First-principles data

MgCd$_6$Se$_3$Te$_4$ (#160) / HSE06 hybrid DFT / calculated band gap: 1.09 eV
zinc aluminum tin oxide ZnAl$_2$SnO$_5$ (#8) / r2SCAN+rVV10 / calculated band gap: 0.00 eV
Sc$_8$Se$_3$S$_4$ (#12) / HSE06 hybrid DFT / calculated band gap: 0.00 eV
RbKCd3O4 (Cm) / HSE06 hybrid DFT / calculated band gap: 1.74 eV
MoCd$_{12}$ intermetallic (#204) / DFT (PBEsol) / calculated band gap: 0.00 eV
Sc3As2 (Pnma) / r2SCAN meta-GGA / calculated band gap: 0.00 eV
strontium lanthanum silver selenide SrLaAgSe$_3$ (#12), -0.75% (010) biaxial strain / HSE06 hybrid DFT / calculated band gap: 1.75 eV
Hg$_2$MgS$_2$Se (#5) / rev-vdW-DF2 / calculated band gap: 0.91 eV
Cu3Nb14S24 (P1) / HSE06 hybrid DFT / calculated band gap: 0.00 eV
NbSe5 (Cmcm), sheet, 2 layers / HSE06+D3(BJ) / calculated band gap: 0.00 eV
LaGeN$_2$F (#63) / PBEsol+D3 / calculated band gap: 1.23 eV
D022 Pt$_3$Ta (#139) / PBEsol+SOC / calculated band gap: 0.00 eV
Si$_5$O$_{25}$P$_6$ (#148) / HSE06 hybrid DFT / calculated band gap: 7.85 eV
Mo$_5$RuPtAl intermetallic (#25) / HISS / calculated band gap: 0.00 eV
lutetium copper oxide LuCuO$_2$ (#166) / B3PW91 / calculated band gap: 4.25 eV
double perovskite CuCs$_2$SbCl$_6$ / HSE06 hybrid DFT / calculated band gap: 1.66 eV [experiment: CuCs2SbCl6 (double perovskite, Fm-3m): optical gap = 1.5 eV (film, 298 K, direct, UV-Vis Tauc plot)]